Computed values

formula, symmetry, system, method, remark, γ_surf [J/m2]
ScBiSe, P4/nmm, "(110) surface, 8.1 Å thick film", r²SCAN+SOC, doubtful: it includes the strain energy of another functional's geometry, 0.40
BeWN2, Pnnm, (100) surface, r2SCAN, -, 1.57
Fe2Pt5Ni3, P4/mmm, "(110) surface, 7.6 Å film", PBEsol, -, 2.46
TaIrGe, Pnma, (100) surface, r2SCAN, -, 1.95
Pb15Zr16O45(TeO3), C2, (11-1) surface, r2SCAN, -, 0.82
Nb2Cr2C3, Cmcm, (001) surface, r2SCAN, -, 2.02
B20 manganese monogermanide, -, (110) surface, r2SCAN, -, 0.87
Ir3Co, I4/mmm, "(100) surface, 7.5 Å thick film", mBEEF, doubtful: it includes the strain energy of another functional's geometry, 3.00
Ti6PdGaN2, Fm-3m, (111) surface, r2SCAN, -, 2.32
Ba3Ta4O12, Im-3m, "(110) surface, outermost layer half a layer of Ba2Ta2O2, subsurface 4 O", r2SCAN, -, 1.63
LuAl23B48, P6/mmm, (0001) surface, r2SCAN, -, 1.06
BaGa12O19, P63/mmc, (10-13) surface, r²SCAN+rVV10, may be polar, 2.09
Nb4V3Mn11, P-3m1, (0001) surface, r2SCAN, -, 2.12
NiPt, I4_1/amd, "(001) surface, 9.5 Å thick film", MEAM (force field), -, 2.14
KBa7In4Nb4O24, P-43m, (110) surface, r2SCAN, -, 1.31
CsHSeO4 (caesium hydrogen selenate), P2_1/c, (100) surface, r2SCAN, -, 0.11